Simulation summary

[PET-OMat-S (machine-learned potential)] V4Fe5Ge in P4/mmm: conventional cell volume = 119.1 Å³, number of formula units Z = 1, volume per atom = 11.91 Å³
[DFT-r2SCAN] CaSc₂AlO in P4/mmm, tetragonal: unit cell volume = 91.50 Å³, number of atoms in the cell = 5
[DFT-r2SCAN] Rb₂PrPuO₆ in Fm3̄m, cubic: cell volume (Z = 4) = 677.6 Å³, volume per atom = 16.94 Å³
[DFT-PBEsol] SrMgHfPt₂ in I4̄m2, tetragonal: cell volume V (10 atoms) = 219.9 Å³
[DFT-r2SCAN] Sc₂Ni₂Pb in Cmmm, orthorhombic: volume of the unit cell = 179.3 Å³, number of formula units Z = 2
[HSEsol] ReVB₂ in Amm2, orthorhombic: unit-cell volume (8 atoms) = 73.19 Å³, volume per atom = 9.149 Å³
[DFT-PBE] BAlAs2 in P3m1: volume of the conventional unit cell = 74.61 Å³, number of formula units Z = 1
[DFT-PBE] SrGa₂Se₄ in P4/nbm, tetragonal: unit cell volume = 388.2 Å³, number of atoms in the cell = 14
[r2SCAN+rVV10] Mg₃TeSe₂ in Cc, monoclinic: unit-cell volume = 679.0 Å³, number of formula units Z = 4
[DFT-PBEsol] TaPt₂Ni in I4/mmm, tetragonal: unit-cell volume (8 atoms) = 114.3 Å³
[r2SCAN+rVV10] La₄SbAs₂Te in P2/m, monoclinic: cell volume = 253.8 Å³, number of formula units Z = 1
[DFT-r2SCAN] Lu₃C in Immm, orthorhombic: unit cell volume (Z = 2) = 182.2 Å³, volume per atom = 22.77 Å³
[vdW-DF2] monazite NdPO₄: unit cell volume (24 atoms) = 313.9 Å³
[DFT-PBEsol] Hg₃SnS₄ in Pm3̄m, cubic: unit cell volume (Z = 1) = 168.0 Å³, volume per atom = 21.01 Å³
[DFT-r2SCAN] Al6S2OSe6 in Imm2: unit-cell volume (30 atoms) = 718.0 Å³
[DFT (LDA)] PbTe in P63mc: unit-cell volume (8 atoms) = 270.3 Å³
[r2SCAN+rVV10] Ge₂SiAs in R3̄m, rhombohedral: cell volume V (hexagonal axes, 24 atoms) = 535.4 Å³
[DFT-r2SCAN] Zr₂MoC₃ in P3̄m1, trigonal: unit cell volume = 72.12 Å³, number of formula units Z = 1
[PET-OMat-S (machine-learned potential)] InAuAgSb in P3m1, trigonal: cell volume (4 atoms) = 95.61 Å³
[DFT-r2SCAN] Cu₃TeO₃F₃ in R3, rhombohedral: unit cell volume (hexagonal axes) = 368.8 Å³, number of formula units Z = 3
[SevenNet-0 (machine-learned potential)] Sc₆As₃Sb₂Bi in C2/m, monoclinic: volume of the unit cell (24 atoms) = 559.8 Å³
[DFT-r2SCAN] wurtzite SiC: unit cell volume = 41.60 Å³, number of formula units Z = 2
[DFT-PBEsol] hexagonal Ni₂In in P6₃/mmc, hexagonal: unit-cell volume = 82.51 Å³, number of atoms in the cell = 6, volume per atom = 13.75 Å³
[DFT-r2SCAN] Mn3Zn22 in C2/m: unit cell volume (Z = 2) = 722.5 Å³